DFT results

When AlCuBr4 (space group P-42c, tetragonal) is calculated with r2SCAN+rVV10, the elastic stiffness constant C11 is 25.4 GPa, the elastic stiffness constant C12 is 9.4 GPa, the elastic stiffness constant C13 is 17.2 GPa, the elastic stiffness constant C33 is 31.8 GPa, the elastic stiffness constant C44 is 16.0 GPa and the elastic stiffness constant C66 is 8.8 GPa.
We ran r2SCAN on kappa-phase NiW4Hf9 and found that its elastic stiffness constant C11 is 227 GPa, its elastic stiffness constant C12 is 106 GPa, its elastic stiffness constant C13 is 117 GPa, its elastic stiffness constant C33 is 254 GPa and its elastic stiffness constant C44 is 62.8 GPa.